Calculated properties

crystal; symmetry; method; cell volume V (Z = 2) [Å³]
GaAl₂P₂As; I4̄m2; PBE+D3; 259.5